DFT results

| Compound | Symmetry | System | Method | Isotropic average of the electron mobility at T = 300 K [cm² V⁻¹ s⁻¹] | Average electron mobility in the strained plane at 300 K [cm² V⁻¹ s⁻¹] | out-of-plane electron mobility at 300 K under in-plane strain [cm² V⁻¹ s⁻¹] |
|---|---|---|---|---|---|---|
| YScInN3 | Imm2 | -1% biaxial strain in the (001) plane | PBEsol on HSE06 bands with spin–orbit coupling | 245.2 | 172.6 | 390.3 |